Simulation summary

Q: What does DFT-PBEsol give for BiCuOTe (P4/nmm)?
A: The wavenumber of the lowest-lying optical phonon at the Brillouin zone centre (negative if imaginary) is 49.90 cm⁻¹, the mean linear thermal expansivity at room temperature is 19.90 ppm/K, the Grüneisen parameter at room temperature is 2.230, the constant-pressure heat capacity (Cp) at room temperature is 97.72 J/(mol K) and the standard entropy at 298.15 K is 159.32 J/(mol K).

Q: What does DFT-r2SCAN give for V$_2$MoPt intermetallic (P4/mmm, tetragonal)?
A: The energy above the convex hull is 88 meV atom⁻¹, the energy of cohesion is 5.50 eV atom⁻¹, the total DOS at the Fermi energy is 0.88 per eV per atom, the γ$_{bare}$ is 8.32 mJ/(mol K²), the mass per unit volume is 11.28 g/cc and the formation energy E$_f$ calculated with spin–orbit coupling (SOC) is -0.342 eV atom⁻¹.

Task: estimate the DFT-r2SCAN result for Rh$_6$AuZn$_5$ intermetallic (Immm, orthorhombic).
Answer: energy above the convex hull 68 meV atom⁻¹, energy of cohesion 3.92 eV atom⁻¹, total DOS at the Fermi energy 0.78 per eV per atom, γ$_{bare}$ 22.1 mJ/(mol K²), mass per unit volume 11.48 g/cc and formation energy E$_f$ calculated with spin–orbit coupling (SOC) -0.307 eV atom⁻¹

Q: What does PBEsol, harmonic give for CeMg2Si2-type As$_2$BaPd$_2$ (element: Ba)?
A: The top-to-bottom frequency ratio of the lowest-lying gap in the PBEsol phonon spectrum (1 when there is no gap) is 1, the ZPE (PBEsol) is 22.4 meV atom⁻¹, the PBEsol vibrational entropy S$_{vib}$ at 298 K is 208.5 J/(mol K), the mean vibration frequency ⟨ω⟩ of barium atoms with the PBEsol functional is 87 cm⁻¹, the mean force constant of Ba (PBEsol) is 66 N/m and the DFT-PBEsol per-axis ⟨u²⟩^(1/2) of Ba at T = 0 K is 0.0393 Å.

Task: estimate the PET-MAD, harmonic, at constant volume, on a structure that the potential relaxed and DFT didn't result for AuSnF3 (P-1).
Answer: harmonic phonon heat capacity at 298 K calculated with a machine-learned potential 110.0 J/(mol K)

Q: What does DFT-r2SCAN give for ScMgSn$_3$ intermetallic (Pbcm, orthorhombic)?
A: The energy above the convex hull is 69 meV atom⁻¹, the energy of cohesion is 3.40 eV atom⁻¹, the total DOS at the Fermi energy is 0.45 per eV per atom, the γ$_{bare}$ is 5.35 mJ/(mol K²), the mass per unit volume is 5.97 g/cc and the formation energy E$_f$ calculated with spin–orbit coupling (SOC) is -0.293 eV atom⁻¹.

Q: What does DFT-r2SCAN give for the hafnium niobium germanide HfNbGe (I4/mmm, tetragonal)?
A: The energy above the convex hull is 7 meV atom⁻¹, the energy of cohesion is 6.25 eV atom⁻¹, the total DOS at the Fermi energy is 0.45 per eV per atom, the γ$_{bare}$ is 3.15 mJ/(mol K²), the mass per unit volume is 10.44 g/cc and the formation energy E$_f$ calculated with spin–orbit coupling (SOC) is -0.690 eV atom⁻¹.

Task: estimate the PBEsol+DMFT result for the tantalum hafnium vanadium nitride Ta$_2$HfVN$_4$ (P4mm, tetragonal).
Answer: electronic specific-heat coefficient γ 13.992 mJ/(mol K²)

Q: What does DFT-r2SCAN give for MgPt3O6 (Cmmm)?
A: The phonon entropy at 50 K is 10 J/(mol K), the phonon entropy at 100 K is 40 J/(mol K), the phonon entropy at 200 K is 109 J/(mol K), the phonon entropy at 298 K is 172 J/(mol K), the phonon entropy at 600 K is 317 J/(mol K) and the phonon entropy at 1000 K is 437 J/(mol K).

Task: estimate the DFT-r2SCAN result for the molybdenum boride Mo$_5$B$_3$ (I4/mcm, tetragonal).
Answer: constant-volume heat capacity at 50 K 18.4 J/(mol K), constant-volume heat capacity at 100 K 70.4 J/(mol K), constant-volume heat capacity at 200 K 132.0 J/(mol K), constant-volume heat capacity at 298 K 160.8 J/(mol K), constant-volume heat capacity at 600 K 188.0 J/(mol K) and constant-volume heat capacity at 1000 K 195.2 J/(mol K)

Q: What does PBEsol+DMFT give for paramontroseite O$_2$V (+2% (001) biaxial strain, out-of-plane dimension fixed)?
A: The electronic specific-heat coefficient γ is 29.706 mJ/(mol K²).

Task: estimate the DFT-r2SCAN result for the tantalum niobium boride Ta$_3$Nb$_2$B$_6$ (Cmmm, orthorhombic).
Answer: energy above the convex hull 11 meV atom⁻¹, energy of cohesion 7.56 eV atom⁻¹, total DOS at the Fermi energy 0.24 per eV per atom, γ$_{bare}$ 6.2 mJ/(mol K²), mass per unit volume 11.19 g/cc and formation energy E$_f$ calculated with spin–orbit coupling (SOC) -0.845 eV atom⁻¹

Task: estimate the DFT-r2SCAN result for Zr2Ti3Ir (R-3m).
Answer: energy above the convex hull 0.0 meV atom⁻¹, energy of cohesion 5.90 eV atom⁻¹, total DOS at the Fermi energy 1.07 per eV per atom, γ$_{bare}$ 15.06 mJ/(mol K²), mass per unit volume 7.83 g/cc and formation energy E$_f$ calculated with spin–orbit coupling (SOC) -0.479 eV atom⁻¹

Q: What does PBEsol+DMFT give for CsCl-type RhIn (Pm-3m)?
A: The electronic specific-heat coefficient γ is 4.508 mJ/(mol K²).

Task: estimate the DFT-r2SCAN result for the strontium silver sulfide SrAg$_2$S$_2$ (P$\bar{3}$m1, trigonal).
Answer: wavenumber of the lowest-lying optical phonon at the Brillouin zone centre (negative if imaginary) 63.94 cm⁻¹, mean linear thermal expansivity at room temperature 20.60 ppm/K, in-plane (⊥ c) coefficient of linear thermal expansion at room temperature 21.18 ppm/K, linear thermal expansion coefficient parallel to the c axis at room temperature 19.43 ppm/K, Grüneisen parameter at room temperature 2.102 and constant-pressure heat capacity (Cp) at room temperature 123.95 J/(mol K)

Q: What does DFT-r2SCAN give for SrZn4Si2 (Cmmm)?
A: The energy above the convex hull is 90 meV atom⁻¹, the energy of cohesion is 2.63 eV atom⁻¹, the total DOS at the Fermi energy is 0.22 per eV per atom, the γ$_{bare}$ is 3.64 mJ/(mol K²) and the mass per unit volume is 5.44 g/cc.